Q: What does r²SCAN+rVV10 give for In2GeIBrCl2 in I4mm, tetragonal?
A: The energy above hull is 168 meV/atom, the cohesive energy is 2.86 eV/atom, the density is 4.34 g/cm³ and the formation energy with spin-orbit coupling is -0.721 eV/atom.

Task: estimate the r2SCAN result for CsEuC2O6 in C2/c, monoclinic.
Answer: energy above hull 0.0 meV/atom, cohesive energy 5.65 eV/atom and density 4.49 g/cm³

Task: estimate the r²SCAN+rVV10 result for AlSr3Sb3 in Cmce, orthorhombic.
Answer: energy above hull 0.0 meV/atom, cohesive energy 3.64 eV/atom, density 4.56 g/cm³ and formation energy with spin-orbit coupling -1.076 eV/atom
In experiments on it, the density is 4.68 g/cm³ (orthorhombic, experimental).

Task: estimate the r2SCAN result for RhAg2F8 in C2/m, monoclinic.
Answer: energy above hull 43 meV/atom, cohesive energy 3.13 eV/atom and density 5.16 g/cm³

Q: What does r²SCAN+U give for VMg4O5 in I4/m, tetragonal?
A: The energy above hull is 12 meV/atom and the density is 3.99 g/cm³.

Q: What does r²SCAN+rVV10 give for YGdI6 in C2, monoclinic?
A: The energy above hull is 3 meV/atom, the cohesive energy is 3.77 eV/atom, the density is 4.87 g/cm³ and the formation energy with spin-orbit coupling is -1.588 eV/atom.

Task: estimate the r²SCAN+U result for NaBa3FeO6 in R-3c.
Answer: energy above hull 0.0 meV/atom and density 5.73 g/cm³

Task: estimate the r2SCAN result for NaSi2BO6 in C2/c, monoclinic.
Answer: energy above hull 19 meV/atom, cohesive energy 6.16 eV/atom and density 2.77 g/cm³

Task: estimate the r²SCAN+U result for chromium tantalate (CrTaO4) in Cmmm, orthorhombic.
Answer: energy above hull 24 meV/atom, density 7.57 g/cm³ and formation energy with spin-orbit coupling -2.848 eV/atom

Q: What does r²SCAN+rVV10 give for HgTlKCl4 in P21/m, monoclinic?
A: The energy above hull is 50 meV/atom, the cohesive energy is 2.66 eV/atom, the density is 4.68 g/cm³ and the formation energy with spin-orbit coupling is -1.312 eV/atom.

Task: estimate the r2SCAN result for CuK2Si4O10 in P21/m, monoclinic.
Answer: energy above hull 0.0 meV/atom, cohesive energy 5.72 eV/atom and density 2.86 g/cm³
When it is measured, the density is 2.86 g/cm³ (single crystal, measured density).

Q: What does r²SCAN+U give for FeCaSbO5 in C2/c, monoclinic?
A: The energy above hull is 42 meV/atom, the density is 4.73 g/cm³ and the formation energy with spin-orbit coupling is -2.172 eV/atom.